First-principles data

Compound & Space group & Method & Result \\
\hline
MoSi₂C₃ & Cmc2₁, orthorhombic & PET-OMat-S (machine-learned potential) & unit-cell volume (24 atoms) 270.2 Å³ \\
ZrGeSi₂O₈ & Pm, monoclinic & r²SCAN+D3(BJ)-ATM & unit-cell volume 112.0 Å³; number of atoms in the cell 12; volume per atom 9.332 Å³ \\